First-principles data

Formula; Space group; Functional; Remark; Result
TaAs; I41md; rev-vdW-DF2; -; cell volume (8 atoms) 140.6 Å³
β-B2O3; Cmc21; hybrid DFT (HSE06); -; "volume of the conventional unit cell 148.6 Å³; number of atoms in the cell 20"
gamma-TiCu; P4/nmm; HSE12s; -; "unit-cell volume 57.14 Å³; number of formula units Z 2"
TiPS; Immm; PET-OMat-S (machine-learned potential); -; cell volume (12 atoms) 186.6 Å³
Nb10SnPb; C2/m; DFT-PBEsol; doubtful: it relaxed to a cell whose proportions differ from the given one's by over 8%; unit-cell volume (Z = 2) 436.6 Å³
La4CoNi3Al4; Pmc21; r²SCAN+rVV10; -; "volume of the unit cell 469.4 Å³; number of formula units Z 2"
NbAs; I41md; DFT (r2SCAN); -; "volume of the conventional unit cell 142.0 Å³; number of atoms in the cell 8"
TiZr6Bi; P-3; MACE-MPA-0 (machine-learned potential); -; volume of the unit cell (24 atoms) 545.0 Å³
Ru2AlGe; Fm-3m; DFT (r2SCAN); -; cell volume (16 atoms) 212.3 Å³
CaPd5AlGa; Cmmm; PET-OMAD-S (machine-learned potential); -; "volume of the conventional unit cell 493.4 Å³; number of formula units Z 4"
Ru3Mo; Pmmm; rev-vdW-DF2; -; volume of the conventional unit cell (4 atoms) 56.48 Å³
Ge3C; R-3m; DFT (r2SCAN); -; cell volume (hexagonal axes, Z = 6) 414.7 Å³
AgAuSn6Bi2; P2; DFT (r2SCAN); -; "conventional cell volume 269.5 Å³; number of formula units Z 1"
LuRh3; Pm-3m; DFT-PBEsol; -; volume of the unit cell (4 atoms) 61.52 Å³
Mn5Co6Si; Immm; DFT (r2SCAN); -; "volume of the conventional unit cell 270.5 Å³; number of atoms in the cell 24"
NbWS2Se2; P3m1; PBE+D3(BJ); -; "conventional cell volume (6 atoms) 115.2 Å³; volume per atom 19.20 Å³"
TaSi; Pnma; TPSS; -; unit cell volume (8 atoms) 121.2 Å³
CdZn4SSe4; I-4m2; PET-OMat-S (machine-learned potential); -; "volume of the unit cell 481.0 Å³; number of formula units Z 2; volume per atom 24.05 Å³"
barite-type KO4Cl; -; DFT-PBEsol; -; "unit cell volume 362.7 Å³; number of formula units Z 4; volume per atom 15.11 Å³"
RaMgBiH; P3m1; hybrid DFT (HSE06); -; "conventional cell volume 113.1 Å³; number of formula units Z 1"
LiSr2AgO4; P4/mmm; DFT-PBEsol; -; volume of the unit cell (8 atoms) 108.8 Å³
RbClF; I4/mmm; PBE0; -; unit cell volume (12 atoms) 307.7 Å³
Li4SSe; P4/mmm; DFT (r2SCAN); -; "unit cell volume 98.96 Å³; number of atoms in the cell 6"
AlB7N6As2; Pm; PBE+D3(BJ); -; "unit cell volume (16 atoms) 195.8 Å³; volume per atom 12.23 Å³"